Simulation summary

- Ca(OH)At in C2/m: r2SCAN hole effective mass along b 0.29 m_0, hole effective mass at 2° from the normal to the bc plane 3.9 m_0, hole effective mass at 2° from the c axis 5.6 m_0
- Cs2CdBr2Cl2 in I4/mmm: r2SCAN+rVV10 hole effective mass in the ab plane 2.8 m_0, hole effective mass along [001] 11 m_0
- As2SeS2 in P21/c: r2SCAN+rVV10 hole effective mass at 4° from the c axis 0.49 m_0, hole effective mass along b 1.1 m_0, hole effective mass at 4° from the normal to the bc plane 1.4 m_0
- alpha-B6O: r2SCAN hole effective mass in the ab plane 0.68 m_0, hole effective mass along [001] 0.38 m_0
- In(SeO3)Cl in Pbca: r2SCAN+rVV10 m_h* (∥ a) 3.6 m_0, hole effective mass along [001] 6.1 m_0
- LiCuMgS2 in Pccm: r2SCAN hole effective mass along [001] 0.91 m_0, hole effective mass along b 2.3 m_0, m_h* (∥ a) 2.3 m_0
- MnScInTe3 in Cmcm: r2SCAN+rVV10 m_h* (∥ a) 0.45 m_0, hole effective mass along b 0.56 m_0, hole effective mass along [001] 1.2 m_0
- CsPb(BF4)Cl2 in P-4m2: r2SCAN hole effective mass in the ab plane 0.43 m_0, hole effective mass along [001] 23 m_0
- CaTcF6 in R-3: r2SCAN hole effective mass in the ab plane 26 m_0
- CsMnSe2 in Immm: r2SCAN+rVV10 m_h* (∥ a) 3.4 m_0, hole effective mass along [001] 14 m_0, hole effective mass along b 23 m_0
- MgInTiS4 in Imma: r2SCAN hole effective mass along [001] 2.6 m_0, m_h* (∥ a) 3.9 m_0, hole effective mass along b 5.5 m_0
- Ba3La2(CO3)5F2 in C2/m: r2SCAN hole effective mass along b 1.4 m_0, m_h* (∥ a) 2.6 m_0